compound  space group  functional  unit cell volume (Z = 4) [Å³]
Li2PdIn  F-43m  MACE-MPA-0 (machine-learned potential)  265.4
cubic ScPb2TaO6  Fm-3m  DFT-PBE  550.4